First-principles data

r2SCAN+rVV10 run on Sr2GeTe2S2 [P2_1/m, monoclinic] finished: heat capacity Cv at 50 K = 75.6 J/(mol K), heat capacity Cv at 100 K = 122.5 J/(mol K), heat capacity Cv at 200 K = 155.4 J/(mol K), heat capacity Cv at 298 K = 165.2 J/(mol K), heat capacity Cv at 600 K = 172.2 J/(mol K), heat capacity Cv at 1000 K = 173.6 J/(mol K)
PBEsol+DMFT run on Co2Ni3Pd3 [P2/m] finished: linear specific heat coefficient γ = 184.24 mJ/(mol K²)
r²SCAN run on ScAuAl4Ge2 [R-3m, rhombohedral] finished: E_above_hull = 0.0 meV per atom, atomisation energy per atom = 4.13 eV per atom, total density of states (TDOS) at EF = 0.21 per eV per atom, γ_band = 4.00 mJ/(mol K²), mass density = 5.45 g/cc, formation energy with SOC = -0.454 eV per atom
r²SCAN run on Ru4Ga3Ge [Pmmm, orthorhombic] finished: E_above_hull = 2 meV per atom, atomisation energy per atom = 5.01 eV per atom, total density of states (TDOS) at EF = 0.77 per eV per atom, γ_band = 14.64 mJ/(mol K²), mass density = 10.55 g/cc
r2SCAN+rVV10 run on MgBi3 [Imm2, orthorhombic] finished: E_above_hull = 146 meV per atom, atomisation energy per atom = 2.35 eV per atom, total density of states (TDOS) at EF = 0.63 per eV per atom, γ_band = 5.96 mJ/(mol K²), mass density = 9.00 g/cc, formation energy with SOC = 0.023 eV per atom
r²SCAN run on BaSrAg2In2 [P-3m1] finished: E_above_hull = 79 meV per atom, atomisation energy per atom = 2.79 eV per atom, total density of states (TDOS) at EF = 0.66 per eV per atom, γ_band = 9.36 mJ/(mol K²), mass density = 6.06 g/cc
r2SCAN+rVV10 run on La6P2N [P21/c] finished: E_above_hull = 44 meV per atom, atomisation energy per atom = 5.27 eV per atom, total density of states (TDOS) at EF = 0.72 per eV per atom, γ_band = 15.30 mJ/(mol K²), mass density = 6.12 g/cc
PBEsol+DMFT run on LaCoAl6 [P4/mmm] finished: linear specific heat coefficient γ = 8.400 mJ/(mol K²)
r²SCAN run on Ca2PtGa [P2_1/m, monoclinic] finished: E_above_hull = 49 meV per atom, atomisation energy per atom = 3.97 eV per atom, total density of states (TDOS) at EF = 0.60 per eV per atom, γ_band = 5.68 mJ/(mol K²), mass density = 5.75 g/cc, formation energy with SOC = -0.776 eV per atom
PBEsol+DMFT run on Ti4PdCu [Cmmm] finished: linear specific heat coefficient γ = 9.012 mJ/(mol K²)
r2SCAN+rVV10 run on wurtz-stannite Ag2CdSnS4 finished: vibrational entropy at 50 K = 65.6 J/(mol K), vibrational entropy at 100 K = 134.4 J/(mol K), vibrational entropy at 200 K = 236.8 J/(mol K), vibrational entropy at 298 K = 308.0 J/(mol K), vibrational entropy at 600 K = 441.6 J/(mol K), vibrational entropy at 1000 K = 542.4 J/(mol K) [lab value: Ag2CdSnS4 (phase not stated): standard entropy 294.4 J/(mol K) (298 K)]
r²SCAN run on Ta4Cr2Ge3C3 [C2/c, monoclinic] finished: E_above_hull = 68 meV per atom, atomisation energy per atom = 6.46 eV per atom, total density of states (TDOS) at EF = 0.44 per eV per atom, γ_band = 12.4 mJ/(mol K²), mass density = 11.2 g/cc, formation energy with SOC = -0.353 eV per atom
r²SCAN run on Ta4CuGa [I422, tetragonal] finished: E_above_hull = 3 meV per atom, atomisation energy per atom = 6.58 eV per atom, total density of states (TDOS) at EF = 0.55 per eV per atom, γ_band = 7.80 mJ/(mol K²), mass density = 14.52 g/cc, formation energy with SOC = -0.159 eV per atom
r2SCAN+rVV10 run on La6FeBi2 [Fm-3m, cubic] finished: E_above_hull = 94 meV per atom, atomisation energy per atom = 4.46 eV per atom, total density of states (TDOS) at EF = 0.59 per eV per atom, γ_band = 12.51 mJ/(mol K²), mass density = 7.88 g/cc, formation energy with SOC = -0.506 eV per atom
PBEsol+DMFT run on CuNi2AlTe4 [I-4, tetragonal] finished: linear specific heat coefficient γ = 20.568 mJ/(mol K²)
PBEsol+DMFT run on TiVW [P3m1, trigonal] finished: linear specific heat coefficient γ = 11.538 mJ/(mol K²)
r²SCAN run on V2Mn3CoSi2 [R3m, rhombohedral] finished: E_above_hull = 14 meV per atom, atomisation energy per atom = 4.57 eV per atom, total density of states (TDOS) at EF = 0.06 per eV per atom, γ_band = 1.12 mJ/(mol K²), mass density = 7.23 g/cc
r²SCAN run on Y3NiHg2In3 [P-62m, hexagonal] finished: E_above_hull = 0.0 meV per atom, atomisation energy per atom = 3.40 eV per atom, total density of states (TDOS) at EF = 0.41 per eV per atom, γ_band = 8.73 mJ/(mol K²), mass density = 8.65 g/cc, formation energy with SOC = -0.651 eV per atom
PET-MAD, harmonic, on a structure that the potential relaxed and DFT didn't run on MnAlSi2 [Cmcm, orthorhombic] finished: upper edge divided by lower edge of the lowest-frequency gap in the phonon spectrum computed with a machine-learning force field (1 without a gap) = 1, zero-point vibrational energy (ZPVE) from a machine-learning interatomic potential = 55.2 meV per atom, vibrational entropy at 298 K by a learned potential = 78.0 J/(mol K)
r2SCAN+rVV10 run on CsSCN [Pnma] finished: heat capacity Cv at 50 K = 40.4 J/(mol K), heat capacity Cv at 100 K = 57.6 J/(mol K), heat capacity Cv at 200 K = 71.2 J/(mol K), heat capacity Cv at 298 K = 78.4 J/(mol K), heat capacity Cv at 600 K = 88.8 J/(mol K), heat capacity Cv at 1000 K = 94.0 J/(mol K)
r²SCAN run on Tb3Mn2C6 [P6_3/m, hexagonal] finished: heat capacity Cv at 50 K = 42 J/(mol K), heat capacity Cv at 100 K = 96 J/(mol K), heat capacity Cv at 200 K = 165 J/(mol K), heat capacity Cv at 298 K = 202 J/(mol K), heat capacity Cv at 600 K = 246 J/(mol K), heat capacity Cv at 1000 K = 263 J/(mol K)
r²SCAN run on YPd14Sn [P4/mmm, tetragonal] finished: E_above_hull = 25 meV per atom, atomisation energy per atom = 4.38 eV per atom, total density of states (TDOS) at EF = 0.96 per eV per atom, γ_band = 36.3 mJ/(mol K²), mass density = 11.19 g/cc, formation energy with SOC = -0.334 eV per atom
r²SCAN run on ZrNbP [Pnma, orthorhombic] finished: E_above_hull = 0.0 meV per atom, atomisation energy per atom = 6.37 eV per atom, total density of states (TDOS) at EF = 0.45 per eV per atom, γ_band = 3.15 mJ/(mol K²), mass density = 6.97 g/cc
r²SCAN run on Fe2Rh5Sn [Pbam, orthorhombic] finished: E_above_hull = 49 meV per atom, atomisation energy per atom = 5.19 eV per atom, total density of states (TDOS) at EF = 0.45 per eV per atom, γ_band = 8.40 mJ/(mol K²), mass density = 10.78 g/cc, formation energy with SOC = -0.210 eV per atom
PBEsol+DMFT run on Pd2Te [P6_3/mmc, hexagonal] finished: linear specific heat coefficient γ = 4.254 mJ/(mol K²)
PBEsol+DMFT run on Zr2VS4Te2 [Cm], +1.5% shear strain between [010] and [001] finished: linear specific heat coefficient γ = 38.781 mJ/(mol K²)
r²SCAN run on Ag2AlSn [P4/mmm] finished: E_above_hull = 128 meV per atom, atomisation energy per atom = 3.06 eV per atom, total density of states (TDOS) at EF = 0.31 per eV per atom, γ_band = 2.88 mJ/(mol K²), mass density = 7.79 g/cc, formation energy with SOC = 0.086 eV per atom
r²SCAN run on Zr3NiPdAuAl3 [P-6, hexagonal] finished: E_above_hull = 16 meV per atom, atomisation energy per atom = 5.18 eV per atom, total density of states (TDOS) at EF = 0.52 per eV per atom, γ_band = 11.07 mJ/(mol K²), mass density = 7.61 g/cc, formation energy with SOC = -0.749 eV per atom
r2SCAN+rVV10 run on Ba12In3O4 [Im-3, cubic] finished: E_above_hull = 20 meV per atom, atomisation energy per atom = 3.84 eV per atom, total density of states (TDOS) at EF = 0.55 per eV per atom, γ_band = 24.7 mJ/(mol K²), mass density = 5.19 g/cc
r²SCAN run on AlB2-type MnB2 [P6/mmm, hexagonal] finished: E_above_hull = 3 meV per atom, atomisation energy per atom = 5.54 eV per atom, total density of states (TDOS) at EF = 0.08 per eV per atom, γ_band = 0.54 mJ/(mol K²), mass density = 5.38 g/cc [lab value: Sommerfeld coefficient 2.799 mJ/(mol K²), density 5.3 g/cm³ (hexagonal, 298 K)]
r²SCAN run on Ti2V3Al3 [Pmmm] finished: E_above_hull = 85 meV per atom, atomisation energy per atom = 4.55 eV per atom, total density of states (TDOS) at EF = 0.44 per eV per atom, γ_band = 8.40 mJ/(mol K²), mass density = 4.55 g/cc
PBEsol+DMFT run on HfZrV2Ge2 [P4mm, tetragonal] finished: linear specific heat coefficient γ = 7.014 mJ/(mol K²)